First-principles data

r²SCAN gives the (110) surface plane of HfTi3C4 in Pm-3m, no. 221 (terminated by a half-occupied layer of Ti2C2 over HfTiC2) a direction-averaged surface stress (tensile positive) of 0.9 N/m. r²SCAN gives the (10-11) surface plane of YZn5 in P6/mmm, no. 191 (terminated by a half-occupied layer of Zn over Zn and YZn2) a direction-averaged surface stress (tensile positive) of 1.4 N/m. r²SCAN+rVV10 predicts that the (10-10) surface of Y5Sb3 in P63/mcm (ending in Sb over Y) has a direction-averaged surface stress (tensile positive) of 1.3 N/m. r²SCAN gives the (10-11) surface of D019 Ti3Ga in P63/mmc (ending in TiGa over 2 Ti) a direction-averaged surface stress (tensile positive) of 1.7 N/m. r²SCAN gives the (110) surface of Tb3Tl5 in Cmcm (ending in Tl over Tb) a direction-averaged surface stress (tensile positive) of 1.1 N/m. r²SCAN predicts that the (0001) surface plane of Sr2Ca(PO4)2 in R-3m, no. 166 (terminated by Sr over 3 O) has a direction-averaged surface stress (tensile positive) of 0.3 N/m. r²SCAN gives the (01-1) surface plane of triclinic potassium gadolinium double molybdate (terminated by O over 2 O) a direction-averaged surface stress (tensile positive) of 0.4 N/m. r²SCAN predicts that the (121) surface plane of LaCoO3 (lanthanum cobaltate) in Pnma, no. 62 (terminated by 4 O over O) has a direction-averaged surface stress (tensile positive) of 1.0 N/m. r²SCAN gives the (111) surface plane of Heusler Co2TiGe (terminated by a half-occupied layer of Ti over Co) a direction-averaged surface stress (tensile positive) of 2.0 N/m. r²SCAN+rVV10 predicts that the (-111) surface plane of C4H14Br4N2Pb in P-1, no. 2 (terminated by Br over HBr) has a direction-averaged surface stress (tensile positive) of 0.2 N/m. r²SCAN predicts that the (100) surface plane of ZrGe (zirconium monogermanide) in Pnma, no. 62 (terminated by Zr over Ge) has a direction-averaged surface stress (tensile positive) of -0.1 N/m. r²SCAN predicts that the (010) surface plane of Yb2Zn3Ge3 in C2/m, no. 12 (terminated by Yb2Zn3Ge3 over Yb2Zn3Ge3) has a direction-averaged surface stress (tensile positive) of 1.0 N/m. r²SCAN gives the (101) surface plane of Pt5ZnP in P4/mmm, no. 123 (terminated by a half-occupied layer of Pt over Pt and Pt) a direction-averaged surface stress (tensile positive) of 0.9 N/m. r²SCAN predicts that the (001) surface plane of SrNi2P2 in I4/mmm, no. 139 (terminated by a half-occupied layer of Sr over P) has a direction-averaged surface stress (tensile positive) of 0.9 N/m. r²SCAN gives the (0001) surface plane of Ba2CaB6O12 in R-3c, no. 167 (terminated by Ba over B3O6) a direction-averaged surface stress (tensile positive) of -0.4 N/m. r²SCAN gives the (001) surface of SnIrS in P21/c (ending in S over Sn) a direction-averaged surface stress (tensile positive) of -0.9 N/m.